palmierite-type barium phosphate, positive charge carriers (holes) by r2SCAN with spin–orbit coupling => largest ratio of power factor to scattering time at 300 K 13 ×10¹⁰ W/(m K² s), largest ratio of power factor to scattering time at 600 K 20 ×10¹⁰ W/(m K² s), largest ratio of power factor to scattering time at 900 K 20 ×10¹⁰ W/(m K² s)